DFT results

At the hybrid DFT (HSE06) level, Pt3Nb (P4/mmm) shows an elastic Debye temperature of 305.1 K.
According to rMS-RPBEl, ordered LaW2Si0.5Ge1.5C (I4mm) (+0.8% uniaxial strain parallel to [110]) has a density of states within about 0.4 eV of the Fermi level of 0.447 states/eV per atom.